First-principles data

At the r2SCAN level, Ag2V2Te3 (P6_3/mmc) shows a magnetic moment per formula unit of 0.00 μB.
At the r2SCAN level, Li5NbO5 (C2/m) shows a magnetic moment of 0.00 μB/formula unit.